DFT results

Calculations on orthorhombic ZnGeN2 with hybrid DFT (HSE06) yield a unit cell volume of 181.8 Å³ and a number of atoms in the cell of 16.

Calculations on TlNpSbO6 [Imma, No. 74] with DFT (r2SCAN) yield a unit-cell volume of 612.0 Å³, a number of atoms in the cell of 36 and a volume per atom of 17.00 Å³.

With BEEF-vdW, we obtain for HoCo3Cu2 [P6/mmm] a unit cell volume (6 atoms) of 86.89 Å³.

Calculations on SrPbSn2O6 [I-42m, No. 121] with MACE-MPA-0 (machine-learned potential) yield a volume of the unit cell (20 atoms) of 276.6 Å³.

With SCAN, we obtain for vacancy-ordered double perovskite Cs2SnBr6 [Fm-3m] a conventional cell volume of 1296 Å³ and a number of formula units Z of 4.

Calculations on (HF)(NF3) [Cmc21, No. 36] with DFT (r2SCAN) yield a cell volume of 308.4 Å³ and a number of formula units Z of 4.

Calculations on BaCaCuS3 [C2/m] with DFT (r2SCAN) yield a unit cell volume of 578.9 Å³ and a number of atoms in the cell of 24.

Calculations on WCo4Pt [F-43m, No. 216] with hybrid DFT (HSE06) yield a conventional cell volume (24 atoms) of 308.5 Å³.

With MACE-MPA-0+D3(BJ) (machine-learned potential), we obtain for monoclinic ZnWO4 a unit cell volume of 136.4 Å³ and a number of atoms in the cell of 12.

With DFT (r2SCAN), we obtain for BaTaO2N [Pmc21, No. 26] a unit cell volume (10 atoms) of 141.3 Å³.

With rev-vdW-DF2, we obtain for W3TiS6Se2 [Imm2, No. 44] a volume of the unit cell (24 atoms) of 455.7 Å³.

With PBE0, we obtain for stannite Cu2HgGeTe4 [I-42m, No. 121] a cell volume V of 458.6 Å³ and a number of atoms in the cell of 16.

With hybrid DFT (HSE06), we obtain for YSc3As3S [Amm2, No. 38] a volume of the unit cell of 330.9 Å³, a number of atoms in the cell of 16 and a volume per atom of 20.68 Å³.

Calculations on InGaAl2N4 [P-6m2, No. 187] with r2SCAN+D3(BJ)-ATM+SOC yield a unit-cell volume (8 atoms) of 91.89 Å³.

Calculations on Sc3Si5 [P-62m, No. 189] with DFT (r2SCAN) yield a unit-cell volume (8 atoms) of 133.6 Å³ and a volume per atom of 16.70 Å³.

Calculations on SrMgF4 [I41/a, No. 88] with HISS yield a volume of the unit cell (24 atoms) of 340.9 Å³.

With DFT (r2SCAN), we obtain for Zn2Al2Se5 [P21, No. 4] a volume of the conventional unit cell (18 atoms) of 432.4 Å³.

Calculations on LaBiSb2O8 [C2, No. 5] with DFT (r2SCAN) yield a conventional cell volume of 316.8 Å³ and a number of formula units Z of 2.

Calculations on FeCo4ZnSi2 [P4/mmm] with DFT (r2SCAN) yield a cell volume of 86.56 Å³ and a number of atoms in the cell of 8.

Calculations on Sn5AsSe4 [I4/m, No. 87] with DFT (r2SCAN) yield a cell volume (Z = 2) of 528.8 Å³.

Calculations on ZnSnAsSb [R3m, No. 160] with PET-MAD-S 1.6 (machine-learned potential) yield a unit cell volume (hexagonal axes, Z = 3) of 339.0 Å³.

With DFT (r2SCAN), we obtain for HfNi2N [P21/c, No. 14] a cell volume V of 723.2 Å³, a number of formula units Z of 16 and a volume per atom of 11.30 Å³.

Calculations on CaIr2As2 [I4/mmm] with DFT (PBEsol) yield a cell volume (10 atoms) of 186.6 Å³.

With r2SCAN+rVV10, we obtain for gamma-P3N5 [Imm2, No. 44] a volume of the unit cell (16 atoms) of 147.8 Å³.